r²SCAN run on tetragonal I1 K3 O5 in No. 129 finished: formation energy per atom = -1.24 eV atom⁻¹
r²SCAN run on monoclinic Ag2 Ca1 F8 Si1 in No. 10 finished: formation energy per atom = -2.83 eV atom⁻¹
GGA-PBEsol run on LuCuO2 in R-3m finished: formation energy per atom = -2.37 eV atom⁻¹
PET-OMat-S+D3(BJ) (machine-learned potential) run on Rb2HfI6 in R-3 finished: formation energy per atom = -1.52 eV atom⁻¹